DFT results

Compound & Symmetry & Method & La 5d orbital occupancy per atom & DOS-weighted average of E − E$_F$ over occupied La 5d states [eV] & La 4f orbital occupancy per atom & DOS-weighted average of E − E$_F$ over occupied La 4f states [eV] & Ir 5d orbital occupancy per atom & DOS-weighted average of E − E$_F$ over occupied Ir 5d states [eV] \\
\hline
La2MgIr4P3 & P-4m2 & DFT (r2SCAN) & 2.3 & -3.37 & 0.2 & -2.25 & 8.0 & -3.36 \\